Computed values

Task: estimate the r2SCAN+rVV10 result for C20H20N2O8Zn [P-1].
Answer: N 2p orbital occupancy per atom 3.4, centre of gravity of the occupied N 2p states with respect to the top of the valence band -4.88 eV, H 1s orbital occupancy per atom 0.6, centre of gravity of the occupied H 1s states with respect to the top of the valence band -6.46 eV, Zn 3d orbital occupancy per atom 10 and centre of gravity of the occupied Zn 3d states with respect to the top of the valence band -4.67 eV

Q: What does an optimally tuned hybrid (PBE-based, with a spin-orbit correction) give for Cd3Zr2O7 [Cmc21]?
A: The calculated lowest direct band gap minus fundamental band gap from the optimally tuned hybrid is 0.00 eV.

Q: What does vdW-DF-cx give for monoclinic Pd4Cu3Sn2 intermetallic [C2/m, monoclinic]?
A: The electronic density of states near the Fermi level (within about 0.2 eV) is 0.280 states/eV per atom.

Task: estimate the r²SCAN result for orthorhombic platinum manganese boride (PtMn3B2) [Fmm2, orthorhombic].
Answer: electronic density of states near the Fermi level (within about 0.2 eV) 0.575 states/eV per atom, spin polarization near the Fermi level -33.39 % and largest on-site spin moment 3.256 Bohr magnetons